compound; space group; theory; result
BeB2C2; Pmmn; r²SCAN; "DOS effective mass of electrons m_de 0.37 m0; m*_DOS,h 3.37 m0; minimum CB to CB+1 separation ΔE_min around the CBM 1.89 eV; electron effective mass in the lightest direction 0.15 m0; maximum directional electron effective mass 0.56 m0; magnitude of the exchange splitting of the conduction band edge 0.00 eV"
KAu; Fm-3m; r2SCAN+rVV10, without spin-orbit coupling, at 300 K; "DOS effective mass of electrons m_de 0.99 m0; m*_DOS,h 19.95 m0"